Calculated properties

SnHf3S4Se2Te2 (Cm, #8)
functional: DFT-LDA
remark: doubtful: it includes the strain energy of another functional's geometry
Hf2S2SeTe–Sn2S2SeTe mixing energy (Pm endmembers as reference): 20.48 meV/atom